Compound	Symmetry	Functional	Energy above the hull (EAH) [meV per atom]	Cohesive energy per atom [eV/atom]	D(EF) [per eV per atom]	Bare Sommerfeld coefficient [mJ/(mol K²)]	ρ [g cm⁻³]
FeNi15Zn4	P4/mmm	r2SCAN	16	4.13	0.62	29.4	9.06
Cu2 Ni1 Zn1	No. 119	r2SCAN	27	3.58	0.30	2.88	9.05
Ga2 In1 Sr5	No. 140	r2SCAN	0.0	2.56	0.59	11.04	3.91
BaRh2Ge2	P21/c	r2SCAN	16	4.94	0.35	4.10	7.44
Eu2 O1 P2 Sr2	No. 139	r2SCAN+rVV10	0.0	4.51	0.08	1.40	5.28
Al5 Y1	No. 182	r2SCAN	41	3.95	0.37	5.28	3.37
Ga14 Mg1 Zn1	No. 65	r2SCAN	126	2.59	0.36	13.4	6.27
Pd2 Rh1 V2	No. 139	r2SCAN	24	4.94	0.56	6.60	9.89